Simulation summary

niobium chloride NbCl4 in No. 12, start: r²SCAN by GW (G0W0 from r2SCAN) => calculated bandgap 2.62 eV
intermetallic Fe4Pt in No. 139 by EAM (force field) => bulk modulus 210 GPa
hcp Au in No. 194, +3.6% shear deformation between [1-100] and [0001] by PBE => calculated bandgap 0.00 eV; vs experimental value: unstrained Au (phase not stated): band gap 0 eV (a metal, no gap)
B2 TiRu by LDA => near-Fermi-level density of states (DOS, window half-width ≈ 0.2 eV) 0.259 states/eV per atom, mean magnitude of the group velocity on the Fermi surface 7.524 10⁵ m/s
Rb2MnO3 in C2/c, element: Mn by PBEsol+U+V (U and V by linear response) => band gap calculated with PBEsol+U+V 2.22 eV
CsK2As7P4 in P-1 by r2SCAN+rVV10 => maximum n⁷p²/(ρv) for Brillouin scattering 4634.3 10⁻⁹ m² s/kg, orientation-averaged dn/dp 120.26 10⁻³ per GPa, max. AOFM for longitudinal acoustic waves 986.8 10⁻¹⁵ s³/kg
K4NiPdC4 in P-3m1 by r2SCAN+rVV10 => bulk modulus 40 GPa
potassium barium oxide KBa2O in No. 67 by PBE => mass density 2.49 g cm⁻³, decomposition energy ΔEd (compound minus competing phases) 1 meV atom⁻¹, E_coh per atom 3.23 eV per atom, N(EF) 0.76 per eV per atom
LaThN2Br in No. 156 by r2SCAN+rVV10 => volume per atom 21.7 Å3/atom
MoMnP in Pnma by r²SCAN => mass density 7.92 g cm⁻³, decomposition energy ΔEd (compound minus competing phases) 9 meV atom⁻¹, E_coh per atom 4.59 eV per atom, N(EF) 0.45 per eV per atom
cobalt chromium oxide CoCrO4 in No. 63 by r²SCAN => maximum local magnetic moment 2.48 μB, μ_0M_s 0.00 T, energy gain of the FM state over the most stable alternative spin configuration -10 meV per magnetic atom
potassium magnesium zinc oxide K4MgZnO4 in No. 50 by GW (G0W0 from r2SCAN) => calculated bandgap 5.00 eV